Computed values

Compound; Symmetry; Method; Remark; Bulk modulus B [GPa]; expt.
Li2CuSi; F-43m; DFT (r2SCAN); -; 74; -
NbMoPt4; Pmmm; DFT (r2SCAN); -; 280; -
Mg2AuIn; P4/mmm; DFT (r2SCAN); -; 60; -
LuGaO3; P6_3cm; r2SCAN+rVV10; -; 189; -
BaLa2Ag3; P4/mmm; DFT (r2SCAN); -; 42; -
Sr6RhPd; C2/m; r2SCAN+rVV10; -; 18; -
Ni4PtCu4; I4/mmm; DFT (r2SCAN); -; 188; -
V4WS8; P63/mmc; DFT (r2SCAN); -; 85; -
LaMn2; Fd-3m; hybrid DFT (HSE06); "not the ground state; doubtful"; 43; -
cadmium germanium diarsenide; P-4m2; r2SCAN+rVV10; -; 62; CdGeAs2 (I-42d): bulk modulus = 70 GPa
Sc4CSeS2; I4/mmm; hybrid DFT (HSE06); -; 108; -
In2BiSe; P2_1/c; r2SCAN+rVV10; -; 29; -
Sr4BiNTe; Cmcm; r2SCAN+rVV10; -; 42; -
Ga2Ti7O6; C2/m; DFT (r2SCAN); -; 179; -
Y6Sn2SbTe3; C2/m; r2SCAN+rVV10; -; 61; -
Ag2GaSe2S; Cc; DFT (r2SCAN); -; 59; -
RbSmS2; R-3m; r2SCAN+rVV10; -; 47; -
Tb4MgIr; F-43m; DFT (r2SCAN); -; 60; -
LaRh3Pt2; P6/mmm; DFT (r2SCAN); -; 189; -
NiPd2; I4/mmm; DFT (r2SCAN); -; 188; -
DyRu2SiC; Cmcm; DFT (r2SCAN); -; 198; -
AgSb2Te3Cl; P2_1/m; r2SCAN+rVV10; -; 35; -
Mn2Co; Imma; DFT (r2SCAN); -; 123; -
InAlSeS2; Cmc2_1; r2SCAN+rVV10; -; 38; -
CuPdS2; P4_2/mmc; DFT (r2SCAN); -; 95; -
ScO; Fm-3m; DFT (r2SCAN); -; 193; -
Nb4MnRh5; P4/mmm; DFT (r2SCAN); -; 218; -
PdPt3Hg4; P4/mmm; DFT (PBEsol); -; 171; -